Computed values

crystal, space group, functional, result
Ti4H3F5, "P-43m, no. 215", r²SCAN, calculated energy band gap 0.00 eV
RbK2Mn2F7 (rubidium potassium manganese fluoride), "I4/mmm, no. 139", r2SCAN+U, elastic constant C11 103 GPa; elastic constant C12 29.5 GPa; elastic constant C13 34.2 GPa; elastic constant C33 96.7 GPa; elastic constant C44 20.0 GPa; elastic constant C66 22.2 GPa